DFT results

Task: estimate the r2SCAN meta-GGA result for Rh₂ZrSr in P4/mmm, no. 123.
Answer: colour CIELAB (L*) 73, colour CIELAB (a*) 2, colour CIELAB (b*) 4 and colour CIELAB (C*) 4

Task: estimate the r2SCAN meta-GGA result for SnZr₄GeC₂ in P6̄m2, no. 187.
Answer: states at the Fermi level per eV per atom of its element (Zr 4d) 0.46, states at the Fermi level per eV per atom of its element (Sn 5s) 0.011, states at the Fermi level per eV per atom of its element (Sn 5p) 0.13, states at the Fermi level per eV per atom of its element (Ge 4s) 0.013, states at the Fermi level per eV per atom of its element (Ge 4p) 0.30 and states at the Fermi level per eV per atom of its element (C 2p) 0.040